Computed values

DFT-PBEsol run on YGe3(010) (space group Cmcm) finished: specific surface energy = 1.06 J/m2
DFT (r2SCAN) run on RhPt3 (space group I4/mmm) finished: N(EF) including spin-orbit coupling = 1.30 per eV per atom, binding energy per atom relative to free atoms (SOC included) = 5.20 eV per atom
r²SCAN+D3(BJ) run on Sc2S2Se (space group R-3m) finished: electron effective mass m* = 0.82 m_0
GFN1-xTB (tight binding) run on AlB3P2As2 (space group Cmm2) finished: atomic volume = 14.7 Å3/atom
DFT (r2SCAN) run on Sc10Ge3Te3 (space group P-62m) finished: Vzz at the Ge nucleus = 5.79 ×10²¹ V/m², electric field gradient asymmetry η at the germanium nucleus = 0.43, absolute value of the nuclear quadrupole coupling constant of germanium = 27.4 MHz, highest pure quadrupole resonance frequency of germanium = 4.50 MHz, Vzz at the Te nucleus = 4.22 ×10²¹ V/m², electric field gradient asymmetry η at the tellurium nucleus = 0.47
DFT (r2SCAN) run on U4Os7Ge6 (space group Im-3m) finished: density = 15.52 g/cm3, E_hull (compound itself excluded from the hull) = -109 meV per atom, atomization energy per atom = 6.43 eV per atom, DOS at EF = 1.08 per eV per atom
DFT (r2SCAN) run on Na4MgF6 (space group R-3c) finished: Vzz at the Mg nucleus = 0.028 ×10²¹ V/m², electric field gradient asymmetry η at the magnesium nucleus = 0.00, absolute value of the nuclear quadrupole coupling constant of magnesium = 0.136 MHz, highest pure quadrupole resonance frequency of magnesium = 0.041 MHz, Vzz at the F nucleus = 1.36 ×10²¹ V/m², electric field gradient asymmetry η at the fluorine nucleus = 0.68
r²SCAN with HSE06 band edges run on lithium metagermanate (space group Cmc21), fluorine substitutional on oxygen (F(O)), at (0.15, 0.18, 0.4) on the 8b Wyckoff position finished: full width at half maximum of the emission band at 300 K for hole capture at charge -1 = 0.76 eV
MACE-MPA-0 (machine-learned potential) run on ordered AgCd0.5Zn1.5Al0.5Ga0.5S4 (space group P1) finished: atomic volume = 21.9 Å3/atom
the study of a defect in HSE06 (with r²SCAN+rVV10's lattice and size correction) run on NdSb3Se6 (space group P21/m), sodium substitutional on neodymium (Na(Nd)) (remark: 4f levels left out) finished: HSE06 acceptor ionisation energy of the defect, measured from the top of the valence band = 0.21 eV, HSE06 energy separation between the deepest defect level and the nearest band edge = 0.21 eV
G0W0 from HSE06 with spin-orbit coupling run on Mg3Sb2S (space group P-6m2), start: HSE06 finished: classification margin from one-shot GW = 0.48 eV, E_inv (G0W0, negative for inverted bands) = -1.06 eV, lasting inversion energy from one-shot GW = -0.48 eV
MEAM (force field) run on AlN (space group Fm-3m), +1% biaxial strain in the (001) plane finished: strain energy = 2.665 meV per atom, mean biaxial stress (tension positive) = 4.838 GPa
r²SCAN+rVV10 run on Rb2ZnAsH (space group P21/m) finished: average Bader volume per Rb atom = 30.7 Å3, average Bader volume per Zn atom = 19.7 Å3, average Bader volume per As atom = 43.1 Å3, average Bader volume per H atom = 14.4 Å3
r²SCAN with spin–orbit coupling run on Ag3GeF7 (space group Cm) (remark: The undoped crystal's own electrons and holes change the coefficient by 10 μV/K or more up to 10¹⁹ per cm³ at 900 K, and the second set's often at heavier doping and lower temperature too. Those values hang on the gap, and on giving electrons and holes the same relaxation time. r2SCAN usually makes a gap too narrow. HSE06 gives these bands a gap of 2.51 eV; The holes are so heavy that they may hop rather than move in bands, which the calculation assumes) finished: relaxation-time-normalized electrical conductivity of the undoped crystal along its most conductive axis at 900 K = 0.010 ×10¹⁸ per Ω m s, undoped conductivity-to-relaxation-time ratio in the second most conductive principal direction at 900 K = 0.0093 ×10¹⁸ per Ω m s, σ/τ (no doping, third principal direction, T = 900 K) = 0.0086 ×10¹⁸ per Ω m s
DFT (r2SCAN) run on MgSc2S4 (space group Fd-3m) finished: mean energy of the longitudinal polar phonons = 47 meV
r²SCAN+rVV10 run on Ta3Se4S2 (space group P3m1) finished: magnitude of the Ta spin magnetic moment with spin-orbit coupling = 0.34 μ_B, net spin magnetisation including spin-orbit coupling = 2.12 μB per formula unit
DFT (r2SCAN) run on Ag5AuZn4 (space group C2/m) finished: ρλ along the worst axis = 16.2 ×10⁻¹⁶ Ω m²
DFT (r2SCAN) run on BaMgAl2Si (space group Imm2) finished: Vzz at the Ba nucleus = 6.38 ×10²¹ V/m², electric field gradient asymmetry η at the barium nucleus = 0.35, absolute value of the nuclear quadrupole coupling constant of barium = 36.4 MHz, highest pure quadrupole resonance frequency of barium = 18.6 MHz, Vzz at the Mg nucleus = -0.87 ×10²¹ V/m², electric field gradient asymmetry η at the magnesium nucleus = 0.06
DFT (r2SCAN) run on Mg3YTe4 (space group Cmmm), +3% isotropic strain within the (001) plane finished: theoretical bandgap = 0.00 eV
hybrid DFT (HSE06) run on CsNa2Cl3·2H2O (space group C2/c) finished: theoretical minimum vertical gap between the valence and conduction bands = 6.30 eV, theoretical SOC-corrected band gap = 6.29 eV
DFT (r2SCAN) run on ZrTi4Ru (space group C2/m) finished: heat of formation = -0.26 eV per atom
DFT (r2SCAN) run on NbTcP (space group Pnma) finished: real part of the dielectric function at 633 nm = 8.3, imaginary part of the dielectric function at 633 nm = 27
DFT (r2SCAN) run on PdInF6 (space group P-1) finished: Pugh ratio (K/G) = 1.47, longitudinal sound velocity vL = 3.53 km/s, vt = 2.11 km/s, mean sound velocity vm = 2.34 km/s, TD = 292 K, minimum phonon thermal conductivity = 0.76 W/m·K
r²SCAN+rVV10 run on TaO2 (110) [P42/mnm]/TiN (100) [Fm-3m], fit 2 finished: W_sep = 0.732 J/m2, closest atomic contact across the interface = 2.09 Å, ΔΦ (TaO2 relative to TiN) = 0.850 eV